At the r²SCAN level, hexagonal Be3SrO4 (P-62c) shows a ρ of 3.65 g/cc, a formation energy ΔE_cp relative to the most competing phases of -10 meV/atom and an E_coh of 6.06 eV per atom. According to r²SCAN, orthorhombic Pt2Pd5Zr (Pbam) has a nearest-neighbour Zr–Pd distance of 2.77 angstrom and a nearest-neighbour Pd–Pt distance of 2.79 angstrom. At the r²SCAN with HSE06 band edges level, N on O's site in CaSn(BO3)2 (R-3) shows a (1+/2+) double donor level above the valence band of 1.11 eV, a (1+/2+) double donor level below the conduction band of 4.77 eV, a (0/1+) donor level above the valence band of 1.53 eV, a (0/1+) donor level below the conduction band of 4.35 eV, a (1-/0) acceptor level above the valence band of 3.18 eV and a (1-/0) acceptor level below the conduction band of 2.70 eV. According to r²SCAN + SOC, holes in Ag2In2Se3S (C2) (remark: The undoped crystal's own electrons and holes change the coefficient by 10 μV/K or more up to 10¹⁸ per cm³ at 600 K and up to 10¹⁹ at 900 K, and the second set's often at heavier doping and lower temperature too. Those values, of which some even have their sign reversed, hang on the gap, and on giving electrons and holes the same relaxation time. r2SCAN usually makes a gap too narrow. HSE06 gives these bands a gap of 1.15 eV) has a Seebeck coefficient α for a doping density of 1e+18/cm³ at 900 K of -66 uV/K, a Seebeck coefficient α for a doping density of 1e+19/cm³ at 900 K of 467 uV/K, a Seebeck coefficient α for a doping density of 1e+20/cm³ at 900 K of 312 uV/K and a Seebeck coefficient α for a doping density of 1e+21/cm³ at 900 K of 153 uV/K. At the r²SCAN level, a substitutionally disordered alloy of InN0.979As0.021 (P63mc) shows an enthalpy of formation of -0.1 eV per atom. According to PET-MAD-S 1.6 (machine-learned potential), Ra2YSbO6 (Fm-3m) has a bulk modulus B of 121 GPa. According to r²SCAN+U, La2CuFeO6 (P21/c) has a nearest-neighbour Fe–O distance of 1.97 angstrom, a nearest-neighbour Cu–O distance of 1.99 angstrom and a nearest-neighbour La–O distance of 2.42 angstrom. At the r²SCAN+U level, triclinic Nb4Ta4Mn4MgO24 (P1) shows a formation energy relative to the convex hull of 58 meV/atom, a ρ of 6.52 g/cc and a ΔE_f with SOC of -2.852 eV per atom. At the r²SCAN level, orthorhombic ZnNa2Si (Cmcm) shows an interband absorption edge of 0.39 eV, a solar absorptivity of the opaque material of 57 %, a VLT (10 nm film) of 20 %, a width of the hyperbolic region of 0.00 eV and an average interband ε₂ between 800 and 2500 nm of 3.3. At the r²SCAN level, tetragonal AuPt2Ti2 (P4/mbm) shows a density of states at the Fermi energy including spin-orbit interaction of 0.69 per eV per atom. According to r²SCAN, MgAl2TiO6 (R3) has a powder d_eff of 3.17 pm/V, a maximum SHG coefficient d for parallel pump and harmonic polarizations of 4.16 pm/V and a Miller's delta of 0.133 pm/V. At the r²SCAN+rVV10 level, monoclinic CeBa2Li2Se5 (C2/m) shows a Ba 5p PDOS per atom integrated over occupied states of 6.0, a centre of gravity of the occupied Ba 5p states with respect to the top of the valence band of -12.09 eV, a Ce 5d PDOS per atom integrated over occupied states of 2.2, a Ce 4f PDOS per atom integrated over occupied states of 1.0, a centre of gravity of the occupied Ce 4f states with respect to the top of the valence band of -0.69 eV and a Se 4p PDOS per atom integrated over occupied states of 5.0. At the r²SCAN level, rhombohedral TiZr3Hf3N8 (R-3m) (remark: metallic, and in good metals electrons carry most of the heat) shows a bulk-to-shear modulus ratio of 1.43, a longitudinal wave velocity of 7.39 km s⁻¹, a transverse elastic wave velocity v_t of 4.44 km s⁻¹, an average speed of sound of 4.91 km s⁻¹, a T_D of 638 K and a minimum lattice thermal conductivity κ_min of 1.7 W/(m K). According to HSE06 + SOC, holes in CuHg2GaS4 (I-4) has a Seebeck coefficient α for a doping density of 1e+18/cm³ at 300 K of 592 uV/K, a Seebeck coefficient α for a doping density of 1e+19/cm³ at 300 K of 395 uV/K, a Seebeck coefficient α for a doping density of 1e+20/cm³ at 300 K of 208 uV/K and a Seebeck coefficient α for a doping density of 1e+21/cm³ at 300 K of 67 uV/K. According to r²SCAN+U, BaMn2O3 (Immm) (at 600 K) has an a-axis lattice thermal conductivity of 2.2 W/(m K), a LTC along the b-axis of 2.9 W/(m K) and a lattice thermal conductivity along the c axis of 2.4 W/(m K). According to WC, tetragonal Pt3Rh (P4/mmm) has a calculated band gap of 0.0 eV.